Calculated properties

| formula | symmetry | case | method | remark | result |
|---|---|---|---|---|---|
| Li8SO3 | Pm-3m | - | DFT (LDA) | - | volume 9.4 Å^3/atom |
| Ti3NbC4 | Pm-3m | - | DFT-PBEsol | doubtful | formation energy referenced to the Fm3̄m phases of TiC and NbC -30.58 meV/atom |
| ordered In₀.₅Ga₀.₅Se | P3m1 | 2D form, 1L | PBE+D3(BJ) | - | cleaving energy 0.30 J m⁻² |
| BBeF₅ | P6₃mc | - | DFT (r2SCAN) | - | theoretical minimum direct band gap 9.00 eV |
| As₇Sm₂Zn₆ | P3m1 | - | DFT (r2SCAN) | - | enthalpy of formation -0.60 eV per atom |
| AlGaInN₃ | Cm | - | DFT (r2SCAN) | - | lowest optical phonon frequency at Γ (imaginary shown as negative) 139.8 cm^-1 |
| ordered Hg₀.₅Cd₀.₅Se | C2/c | - | r²SCAN+rVV10 | - | O₂ mass uptake (step 1) 10.2 % |
| Cu₅Ge₅Sc₃Y₂ | R3m | non-spin-polarized | DFT (r2SCAN) | - | mass per unit volume 6.29 g cm⁻³; energy of cohesion 4.64 eV per atom; total DOS at the Fermi energy 0.125 per eV per atom |
| vanadium ditelluride (VTe₂) | - | 2D form | WC | - | maximum spin magnetic moment on a single atom 0.995 μB |
| ordered GeTe₀.₂₅Se₀.₇₅ | R3m | P_{Te}, substitution level 1/4 | DFT-PBEsol | - | length of lattice vector a 7.847 Å; cell parameter along the c axis 10.06 Å; mean dopant-site bond length (CN = 6) 2.635 Å; volume change per atom -3.647 % |
| MnNaNiO₄ | R3̄m | - | DFT (r2SCAN) | - | mass per unit volume 4.69 g cm⁻³; formation energy with respect to competing phases 172 meV/atom; energy of cohesion 4.45 eV per atom; total DOS at the Fermi energy 0.35 per eV per atom |
| NaCuSe | P4/nmm | - | r²SCAN, with polar phonons by Feynman's polaron | - | Fröhlich polaron mass for electrons 0.132 mₑ; m_pol* (large hole polaron) 0.905 mₑ |
| B₄CaIr₄ | P4₂/n | - | DFT-PBE | - | mass per unit volume 12.19 g cm⁻³; formation energy with respect to competing phases -14 meV/atom; energy of cohesion 6.74 eV per atom; total DOS at the Fermi energy 0.54 per eV per atom |
| cubic antiperovskite Ca₃NSn | - | - | DFT (r2SCAN) | - | density of states within about 0.2 eV of the Fermi energy 0.694 states/eV per atom |
| NiSbAs | Cc | - | r²SCAN, of the electrons alone, at long wavelengths | - | n 5.177; birefringence magnitude 0.326 |
| InRh₃SbSn | P6̄m2 | - | DFT-PBEsol | - | phonon contribution to the resistivity at T = 300 K along the best-conducting axis 3.23 μΩ cm; ratio of the resistivity along the least conductive direction to that along the most conductive 17.51; square-wire resistivity ρ (w = 8 nm, T = 300 K) 5.3 μΩ cm |